1. MnPtI6 (P-31m, no. 162): r2SCAN+U+rVV10 energy offset ΔE to the next same-spin valence band 0.00 eV
2. PbCm2Br2 (P-3m1, no. 164): r2SCAN+rVV10 energy offset ΔE to the next same-spin valence band 0.00 eV
3. MnAlBr6 (C2/m, no. 12): r2SCAN+U+rVV10 energy offset ΔE to the next same-spin valence band 0.00 eV
4. RbVSe2 (Fddd): r2SCAN+rVV10 energy offset ΔE to the next same-spin valence band 0.00 eV
5. K4La3PuO8 (R-3m): DFT-r2SCAN energy offset ΔE to the next same-spin valence band 0.10 eV, separation of the valence-band edges of the two spin channels 2.99 eV
6. SrLaCuGaO5 (Cm, no. 8): DFT-r2SCAN energy offset ΔE to the next same-spin valence band 0.75 eV
7. K4Zn3PdF12 (Im-3m, no. 229): DFT-r2SCAN energy offset ΔE to the next same-spin valence band 0.03 eV
8. CuIn2S4 (Imma, no. 74): DFT-r2SCAN energy offset ΔE to the next same-spin valence band 0.01 eV
9. MgMn4Si8O22 (P1): r2SCAN+U energy offset ΔE to the next same-spin valence band 0.40 eV
10. KAgReCl6 (P-31c, no. 163): r2SCAN+rVV10 energy offset ΔE to the next same-spin valence band 0.00 eV
11. RbCdMnCl5 (C2/c): r2SCAN+U+rVV10 energy offset ΔE to the next same-spin valence band 0.03 eV
12. K3Fe(PO4)2 (P-3m1, no. 164): r2SCAN+U energy offset ΔE to the next same-spin valence band 0.00 eV
13. Cs3AgF5 (P4/mbm, no. 127): DFT-r2SCAN energy offset ΔE to the next same-spin valence band 0.00 eV, separation of the valence-band edges of the two spin channels 0.35 eV
14. K2USnSe4 (P2/m, no. 10): r2SCAN+rVV10 energy offset ΔE to the next same-spin valence band 0.16 eV